First-principles data

DFT-r2SCAN gives RuZn5 (#71) a cell volume V of 163.1 Å³ and a number of formula units Z of 2.
DFT-r2SCAN predicts that Y6WO12 (#148) has a unit cell volume (hexagonal axes, 57 atoms) of 769.6 Å³.
SevenNet-l3i5 (machine-learned potential) gives Rb4Au2O (#12) a volume of the unit cell (14 atoms) of 497.0 Å³.
DFT (LDA) gives CsRbMgCdSb2 (#25) a unit cell volume (6 atoms) of 199.5 Å³.
DFT-PBEsol gives Cd2SeTe (#129) a unit-cell volume of 196.6 Å³, a number of formula units Z of 2 and a volume per atom of 24.58 Å³.
DFT-r2SCAN predicts that CeCd2 (#191) has a unit cell volume (3 atoms) of 76.56 Å³.
DFT-r2SCAN gives Sc4RhPt6Ga6 (#229) a unit cell volume of 555.2 Å³, a number of atoms in the cell of 34 and a volume per atom of 16.33 Å³.
DFT-PBEsol gives zinc sulphide (#186) a cell volume of 615.1 Å³ and a number of atoms in the cell of 32.
DFT-PBEsol predicts that zinc-blende SnGe has a cell volume V of 230.5 Å³ and a number of formula units Z of 4.
DFT-r2SCAN gives sodium yttrium bromide (#225) a unit cell volume (Z = 4) of 1379 Å³ and a volume per atom of 34.47 Å³.
PET-OMAD-S (machine-learned potential) gives La2Pd2GaAs (#187) a unit cell volume (6 atoms) of 132.5 Å³.
DFT-HSE06 gives Zr2MnIr2RuAl2 (P-4m2) (remark: doubtful) a unit cell volume of 126.9 Å³ and a number of atoms in the cell of 8.
MS0 gives BaSWO6 (#143) a unit-cell volume (9 atoms) of 142.9 Å³ and a volume per atom of 15.88 Å³.
PET-OMAD-S (machine-learned potential) predicts that CaAl2Si2-type BaMg2As2 (P-3m1) has a volume of the unit cell of 132.5 Å³ and a number of formula units Z of 1.
PBE+D3(BJ) gives BiSbTe3 (P21/m) a unit cell volume (Z = 2) of 324.8 Å³.
DFT-PBEsol predicts that Ge2ZrTiO8 (#35) has a volume of the conventional unit cell (24 atoms) of 251.7 Å³.